Calculated properties

Calculations on TiCo5 in Cm (+1.5% biaxial strain in the (010) plane) with EAM (force field) yield an energy relative to the unstrained cell of 2.799 meV/atom and a mean in-plane stress, positive in tension of 2.618 GPa.

With r2SCAN with HSE06 band edges, we obtain for the N vacancy in Sr$_{7}$GeN$_{6}$ in Pbcn (defect on 8d at 0.04, 0.4, 0.36, atomic chemical potentials from the phases the material would decompose to) (remark: further charges may be stable) a formation energy with Fermi level in mid gap of 0.32 eV.

With MACE-MPA-0 (machine-learned potential), we obtain for Ta3Mo5 in R32 (remark: without LO-TO splitting) a top optical phonon of 174 cm-1.

Calculations on Ni$_{2}$Sc$_{2}$O$_{7}$ in Fd$\bar{3}$m with PET-OMAD-S (machine-learned potential) yield a bulk modulus of 220 GPa.